We ran DFT-HSE06 on Al3GaS4Se2 (Cm) and found that its volume of the unit cell is 496.6 Å³ and its number of atoms in the cell is 20.
We ran DFT-r2SCAN on CaPo₆Te₂ (P4/nmm, #129) and found that its unit cell volume is 649.8 Å³, its number of formula units Z is 2 and its volume per atom is 36.10 Å³.
We ran GFN1-xTB (tight binding) on ordered Sn₀.₁₂₅Ge₀.₆₂₅Si₀.₂₅ (I4̄, #82) and found that its conventional cell volume (16 atoms) is 390.4 Å³ and its volume per atom is 24.40 Å³.
We ran r2SCAN+rVV10 on ordered Ga₀.₅Al₀.₅N (Pna2₁, #33) and found that its cell volume V (16 atoms) is 173.3 Å³ and its volume per atom is 10.83 Å³.
We ran DFT-r2SCAN on GdNiSn₂ (Pnma, #62) and found that its unit cell volume is 1053 Å³, its number of formula units Z is 12 and its volume per atom is 21.93 Å³.
We ran PET-MAD-S 1.6 (machine-learned potential) on Hf3V2W4 (Immm) and found that its unit-cell volume is 308.8 Å³, its number of formula units Z is 2 and its volume per atom is 17.16 Å³.
When IrMn (P4/mmm, #123) is calculated with DFT-PBE (remark: doubtful: the run may have ended in a false, metastable or unconverged electronic or spin state), the volume of the unit cell (2 atoms) is 26.89 Å³.
We ran DFT-r2SCAN on CsKPdC₂ (P4₁2₁2, #92) and found that its unit cell volume is 1065 Å³, its number of formula units Z is 8 and its volume per atom is 26.62 Å³.
We ran SevenNet-l3i5 (machine-learned potential) on Sr2PbTiO6 (Fm-3m) and found that its unit cell volume is 557.6 Å³, its number of atoms in the cell is 40 and its volume per atom is 13.94 Å³.
We ran DFT-PBEsol on rock salt MnO (remark: not the ground state) and found that its unit cell volume is 81.72 Å³ and its number of formula units Z is 4.
We ran PET-OMat-S (machine-learned potential) on Na₂PbNP (P4/mmm, #123) and found that its cell volume is 99.83 Å³ and its number of atoms in the cell is 5.
When Na4GaICl4 (C2/m) is calculated with DFT-PBEsol, the cell volume is 500.4 Å³ and the number of atoms in the cell is 20.
When chalcopyrite ZnSnP₂ is calculated with r2SCANh, the unit-cell volume (Z = 4) is 360.3 Å³ and the volume per atom is 22.52 Å³.
We ran SevenNet-l3i5 (machine-learned potential) on Sc₂Te₃ (C2/c, #15) and found that its cell volume (20 atoms) is 608.1 Å³.
We ran PBE0 on K2LiScSb2 (P-4m2) and found that its cell volume V is 190.3 Å³ and its number of formula units Z is 1.
When C₃₉H₃₂CuIOP₂ (P1, #1) is calculated with r2SCAN+rVV10, the volume of the unit cell (76 atoms) is 784.3 Å³.
When Ni5TiS2 (I4/mmm) is calculated with rev-vdW-DF2, the unit-cell volume (Z = 2) is 219.0 Å³.
We ran DFT-r2SCAN on Sn₃Ge₅ (Pm, #6) and found that its unit cell volume is 436.5 Å³, its number of formula units Z is 2 and its volume per atom is 27.28 Å³.
When CoCu5Al (R3m) is calculated with MACE-MPA-0 (machine-learned potential), the cell volume V (hexagonal axes) is 257.6 Å³ and the number of formula units Z is 3.
When Sr₃CaH₈ (I4/mmm, #139) is calculated with DFT-r2SCAN, the conventional cell volume is 380.0 Å³ and the number of formula units Z is 2.
When CuV₂S₄ (Fd3̄m, #227) is calculated with MACE-MPA-0 (machine-learned potential), the volume of the conventional unit cell is 959.1 Å³ and the number of formula units Z is 8.
We ran SevenNet-l3i5 (machine-learned potential) on MnPtSe₂ (P3̄m1, #164) and found that its cell volume (4 atoms) is 79.09 Å³.
We ran DFT-r2SCAN on Ba₂GaNbO₆ (Fm3̄m, #225) and found that its volume of the unit cell (Z = 4) is 524.4 Å³.
We ran DFT-r2SCAN on AgRu (P6̄m2, #187) and found that its cell volume (2 atoms) is 30.66 Å³.